Calculated properties

formula	space group	method	result
Ba2PdO3	Immm	DFT (PBEsol)	unit cell volume 206.4 Å³; number of atoms in the cell 12
HgIn4Sb4Se	R3m	PET-OMat-S (machine-learned potential)	unit cell volume (hexagonal axes) 1067 Å³; number of atoms in the cell 30